DFT results

Compound & Space group & Method & Result \\
\hline
rhombohedral Cu6PdPt2 & R-3m, #166 & r²SCAN & interband ε2 (0.5 eV) 30; interband ε2 (0.75 eV) 47; interband ε2 (1 eV) 40; interband ε2 (1.25 eV) 33; interband ε2 (1.5 eV) 28; interband ε2 (2 eV) 21 \\
rhombohedral InLa2Rh3 & R-3m, #166 & r²SCAN & interband ε2 (0.5 eV) 42; interband ε2 (0.75 eV) 34; interband ε2 (1 eV) 35; interband ε2 (1.25 eV) 37; interband ε2 (1.5 eV) 29; interband ε2 (2 eV) 22 \\
orthorhombic ordered Hf0.25Zr0.75Bi & Pmmn, #59 & r2SCAN+rVV10 & interband ε2 (3 eV) 14; interband ε2 (5 eV) 11 \\
trigonal ordered Zr0.5Ti1.5CS & P3m1, #156 & r²SCAN & interband ε2 (0.5 eV) 58; interband ε2 (0.75 eV) 48; interband ε2 (1 eV) 36; interband ε2 (1.25 eV) 27; interband ε2 (1.5 eV) 17; interband ε2 (2 eV) 13 \\
tetragonal B2Ru5TiW2 & P4/mbm, #127 & r²SCAN & interband ε2 (0.5 eV) 7.4; interband ε2 (0.75 eV) 13; interband ε2 (1 eV) 24; interband ε2 (1.25 eV) 25; interband ε2 (1.5 eV) 26; interband ε2 (2 eV) 29 \\
rhombohedral Au2Pd3Zn2 & R-3m, #166 & r²SCAN & interband ε2 (0.5 eV) 38; interband ε2 (0.75 eV) 51; interband ε2 (1 eV) 24; interband ε2 (1.25 eV) 18; interband ε2 (1.5 eV) 21; interband ε2 (2 eV) 17 \\
rhombohedral Au12Cu5Sr2 & R-3m, #166 & r²SCAN & interband ε2 (0.5 eV) 96; interband ε2 (0.75 eV) 40; interband ε2 (1 eV) 25; interband ε2 (1.25 eV) 21; interband ε2 (1.5 eV) 19; interband ε2 (2 eV) 8.4 \\
Sr2LaSi4 & Immm & r²SCAN & interband ε2 (3 eV) 13; interband ε2 (5 eV) 6.6 \\
trigonal Cu2LiP2Sm & P-3m1, #164 & r²SCAN & interband ε2 (3 eV) 13; interband ε2 (5 eV) 9.6 \\
cubic Ir7Si6Ti4 & Im-3m, #229 & r²SCAN & interband ε2 (3 eV) 20; interband ε2 (5 eV) 11 \\
trigonal ordered Hf2BiSb0.5As0.5 & P-3m1, #164 & r²SCAN & interband ε2 (3 eV) 17; interband ε2 (5 eV) 11 \\
orthorhombic GeTi2Zr & Cmcm, #63 & r²SCAN & interband ε2 (3 eV) 15; interband ε2 (5 eV) 9.1 \\
tetragonal Ge2TaTi2 & P4/mbm, #127 & r²SCAN & interband ε2 (3 eV) 15; interband ε2 (5 eV) 10 \\
tetragonal In3TaZr4 & I4/mmm, #139 & r²SCAN & interband ε2 (3 eV) 16; interband ε2 (5 eV) 9.7 \\
tetragonal CoPt4 & I4/m, #87 & r²SCAN & interband ε2 (0.5 eV) 112; interband ε2 (0.75 eV) 73; interband ε2 (1 eV) 65; interband ε2 (1.25 eV) 53; interband ε2 (1.5 eV) 43; interband ε2 (2 eV) 29 \\
AgRhTe4 & P2/m & r2SCAN+rVV10 & interband ε2 (0.5 eV) 28; interband ε2 (0.75 eV) 38; interband ε2 (1 eV) 32; interband ε2 (1.25 eV) 24; interband ε2 (1.5 eV) 24; interband ε2 (2 eV) 20 \\